r2SCAN meta-GGA predicts that Cs2CdO2 (I4/mmm) has a cell volume (10 atoms) of 283.3 Å³ and a volume per atom of 28.33 Å³.
DFT (PBEsol) predicts that ScPt2Zn (Fm-3m, #225) has a cell volume of 249.5 Å³ and a number of atoms in the cell of 16.
LAK predicts that CsLu7Se11 (Cmce, #64) has a cell volume of 4472 Å³ and a number of atoms in the cell of 152.
MACE-MPA-0 (machine-learned potential) gives La4Zr3O12 (R-3) a cell volume (hexagonal axes, 57 atoms) of 804.1 Å³.
HSEsol gives Y4AlS3 (I4/mmm, #139) a cell volume (16 atoms) of 350.7 Å³.
r2SCAN meta-GGA gives niobium pentabromide (P-1, #2) a cell volume (12 atoms) of 400.6 Å³.
r2SCAN meta-GGA predicts that Sc4RuPd3 (P4/mmm, #123) has a cell volume of 139.5 Å³ and a number of atoms in the cell of 8.
PET-OMAD-S+D3(BJ) (machine-learned potential) predicts that ordered Mg0.5Zn0.5I2 (P2/m, #10) has a cell volume of 179.0 Å³ and a number of atoms in the cell of 6.
HISS gives MgCuAgSiSe4 (I-4, #82) a cell volume of 376.0 Å³, a number of formula units Z of 2 and a volume per atom of 23.50 Å³.
PET-OMat-S+D3(BJ) (machine-learned potential) predicts that 1T-SnSe2 (P-3m1) has a cell volume of 77.16 Å³ and a number of atoms in the cell of 3.
r2SCAN meta-GGA predicts that Ta5VFeIr (Pmm2, #25) has a cell volume (8 atoms) of 128.0 Å³.
r2SCAN+rVV10 gives ErScCl6 (R-3, #148) a cell volume (hexagonal axes) of 602.4 Å³, a number of formula units Z of 3 and a volume per atom of 25.10 Å³.
DFT (PBEsol) gives InGa2P3 (I-4m2, #119) a cell volume of 261.1 Å³, a number of formula units Z of 2 and a volume per atom of 21.76 Å³.
PET-MAD-S 1.6 (machine-learned potential) predicts that SnSi3 (P-6m2, #187) has a cell volume of 188.5 Å³, a number of formula units Z of 2 and a volume per atom of 23.56 Å³.
OFR2 gives V3CrC (C2/m, #12) a cell volume of 227.8 Å³, a number of atoms in the cell of 20 and a volume per atom of 11.39 Å³.
DFT-LDA gives La2ScAlO6 (R-3) a cell volume (hexagonal axes) of 348.5 Å³ and a number of formula units Z of 3.
r2SCAN+rVV10 gives Bi2GaTe3Cl3 (R-3, #148) a cell volume (hexagonal axes) of 1642 Å³ and a number of formula units Z of 6.
r2SCAN0 predicts that dipotassium tungstate (C2/m, #12) has a cell volume of 507.4 Å³ and a number of formula units Z of 4.
DFT-LDA predicts that BaAuZn2Si (I4mm, #107) has a cell volume (Z = 2) of 200.2 Å³.
revTPSS gives β′-TaRu a cell volume (2 atoms) of 31.11 Å³.
HSE06 hybrid DFT gives Mn4FeGa (C2/m) (remark: doubtful) a cell volume of 192.3 Å³ and a number of formula units Z of 2.
r2SCAN+rVV10 gives GaSnTaS5 (P-1, #2) a cell volume (Z = 2) of 377.9 Å³.
DFT (PBE) gives Al2GaTe2S2 (Pm) a cell volume (14 atoms) of 374.2 Å³ and a volume per atom of 26.73 Å³.
DFT (PBEsol) gives TiTa3C2N2 (R-3m) a cell volume (hexagonal axes, 24 atoms) of 250.6 Å³.
r2SCAN meta-GGA predicts that Fe5GaGe2 (I4/mmm) has a cell volume of 205.8 Å³ and a number of formula units Z of 2.
HSE06 hybrid DFT gives Hf2CoCuGe2 (P3m1) a cell volume (6 atoms) of 94.06 Å³.
r2SCAN meta-GGA predicts that K2LiBP2O8 (P21/c) has a cell volume (56 atoms) of 720.7 Å³.
r2SCAN meta-GGA gives Zn3GaN3 (P21/c) a cell volume (56 atoms) of 647.9 Å³.
DFT (PBEsol) gives Ba2MnTeO6 (I4/mmm, #139) (remark: not the ground state) a cell volume (Z = 2) of 272.3 Å³.
vdW-DF3-opt1 gives IrRhIn2 (P4/mmm, #123) a cell volume (Z = 1) of 66.05 Å³.
PET-OMat-S (machine-learned potential) gives Sc2Pd2Pb (P4/mbm, #127) a cell volume of 199.4 Å³ and a number of atoms in the cell of 10.
r2SCAN+U gives CoPdO3 (R-3) a cell volume (hexagonal axes, 30 atoms) of 315.6 Å³.